DFT results

With r2SCAN, harmonic, at constant volume, we obtain for Sr3Al3N5 (P-1) a molar heat capacity at constant volume at 298 K (harmonic, r²SCAN) of 204 J/(mol K).